DFT results

Crystal  Symmetry  System  experiment  Method  Remark  Net magnetic moment [μB per atom]
cubic titanium(IV) carbide  -  -  -  r2SCAN meta-GGA  -  0.00
Sn2MoO6  P4_2/mnm  -  -  r²SCAN+U  -  0.00
Au2Sc2SnS4  Amm2  -  -  r²SCAN+rVV10  -  0.00
ScHf2Co  Pnma  -  -  r2SCAN meta-GGA  -  0.00
Fe5GaAl4 (110) surface  P4/mmm  8.1 Å thin film  -  HSE06 hybrid DFT  -  1.23
BaLaThSc2Si2S  P4/nmm  -  -  r2SCAN meta-GGA  the magnetic order is undecided  0.00
Tl2PuBr2Cl4  C2/m  -  -  r²SCAN+U  -  0.44
KFe(SO4)2·H2O  P21/m  -  -  r²SCAN+U  -  0.00
EuNi2P4  Fddd  -  -  r2SCAN meta-GGA  -  0.00
Fe6AlSi  P4/mmm  -  Fe3Al0.5Si0.5 (alloy, Fm-3m): saturation moment per atom = 1.18 μB (spontaneous magnetisation at 300 K, vibrating sample magnetometer)  r2SCAN meta-GGA  -  1.80
Ca2SnS4  Pbam  -  -  r²SCAN+rVV10  -  0.00
Mn3FeAl4  P4/mmm  uniaxial ε_[001] = -4.5%, ε⊥ = 0  -  r2SCAN meta-GGA  -  0.82